DFT results

According to r²SCAN, a dilute Cu solute in Zr2Mo2C3 (C2/m) has a copper heat of solution of 2.06 eV, a Cu solution enthalpy at saturation of 2.06 eV, a ΔV per Cu atom of -0.5 Å^3 and an enthalpy of solution at saturation relative to that from the pure element of 0.00 eV.
According to r²SCAN, a dilute solid solution of copper in W<sub>4</sub>Al (No. 87) has a copper heat of solution of 1.15 eV, a Cu solution enthalpy at saturation of 1.34 eV, a ΔV per Cu atom of -3.2 Å^3 and an enthalpy of solution at saturation relative to that from the pure element of 0.19 eV.